Computed values

At the PET-OMat-S (machine-learned potential) level, CaMg3Bi2N6 (P1) shows a conventional cell volume of 190.2 Å³ and a number of formula units Z of 1. According to PBEsol, YCuZn5 (P4/mmm) has a conventional cell volume of 117.7 Å³ and a number of formula units Z of 1. According to r2SCAN+rVV10, Mg2O(CN2) (R-3m) has a conventional cell volume (hexagonal axes) of 180.5 Å³, a number of atoms in the cell of 18 and a volume per atom of 10.03 Å³. At the PBEsol level, BaSr$_{3}$SbBr$_{5}$ (Imm2) shows a conventional cell volume of 723.6 Å³, a number of atoms in the cell of 20 and a volume per atom of 36.18 Å³. At the rev-vdW-DF2 level, CsBH4 (F-43m) shows a conventional cell volume (Z = 4) of 381.4 Å³. At the r2SCAN level, BaPbFe$_{2}$O$_{5}$ (Imma) shows a conventional cell volume (36 atoms) of 487.8 Å³. At the PET-MAD-S 1.6 (machine-learned potential) level, Ca$_{2}$Ir$_{2}$ZnSi (P4mm) shows a conventional cell volume (Z = 1) of 125.3 Å³. At the PBEsol level, Pb$_{4}$SeTe$_{3}$ (R3m) shows a conventional cell volume (hexagonal axes) of 999.1 Å³ and a number of formula units Z of 3. At the r2SCAN level, NaAu (Fd$\bar{3}$m) shows a conventional cell volume of 315.4 Å³, a number of atoms in the cell of 16 and a volume per atom of 19.71 Å³. At the PET-OMat-S+D3(BJ) (machine-learned potential) level, Mg2Cd5Se7 (R3m) shows a conventional cell volume (hexagonal axes) of 1170 Å³ and a number of formula units Z of 3. According to optB88-vdW, antiperovskite Y$_{3}$SnC has a conventional cell volume of 117.3 Å³ and a number of atoms in the cell of 5. According to PET-OMat-S+D3(BJ) (machine-learned potential), cinnabar (HgS) has a conventional cell volume (Z = 3) of 142.1 Å³ and a volume per atom of 23.69 Å³. At the r2SCAN level, YScS2 (R-3m) shows a conventional cell volume (hexagonal axes) of 232.4 Å³, a number of atoms in the cell of 12 and a volume per atom of 19.37 Å³. At the r2SCAN level, Hf6MoPd (I4/mmm) shows a conventional cell volume (Z = 2) of 321.6 Å³. According to LDA, ordered CoNiSi$_{0.5}$Ge$_{1.5}$ (Pm) has a conventional cell volume (8 atoms) of 97.54 Å³. According to PBEsol, ZnMoPt$_{6}$ (P4/mmm) has a conventional cell volume of 118.1 Å³ and a number of formula units Z of 1.